DFT-r2SCAN predicts that Bi₅I₅S₃Se₂ in Cm, #8 has a net magnetic moment of 0.00 μB/formula unit.